DFT results

trigonal Sr₃NiIr₂O₉ [P3̄m1, no. 164]
functional: HSE06
calculated energy gap: 0.0 eV

monoclinic Sr₂CaUN₄ [P2/m, no. 10]
functional: HSE06
calculated energy gap: 1.9 eV

Mg2BiSbO6 [R-3]
functional: PBEsol+U+D3(BJ)
bulk elastic modulus: 151 GPa

Ca2PdSi3 [Fmmm]
functional: r²SCAN
heat of formation: -0.7 eV per atom

YHfSnN3 [P4/nmm]
functional: r2SCAN+rVV10
net magnetic moment μ: 0.0 μB/atom

trigonal Nd₂BiO₂ [P3̄m1, no. 164]
functional: r2SCAN+rVV10
ρ: 8.11 g/cc
energy relative to the most stable decomposition products: 113 meV atom⁻¹
total density of states (TDOS) at E_F: 0.29 per eV per atom

orthorhombic AgBiSeF₂ [Cmcm, no. 63]
functional: r²SCAN
calculated energy gap: 2.1 eV

rhombohedral La₅Y₃S₈ [R3̄m, no. 166]
functional: r²SCAN
ε_2 at 0.5 eV excluding the intraband (Drude) term: 22
ε_2 at 0.75 eV excluding the intraband (Drude) term: 7.1
ε_2 at 1 eV excluding the intraband (Drude) term: 3.5
ε_2 at 1.25 eV excluding the intraband (Drude) term: 2.2
ε_2 at 1.5 eV excluding the intraband (Drude) term: 1.8
ε_2 at 2 eV excluding the intraband (Drude) term: 2.0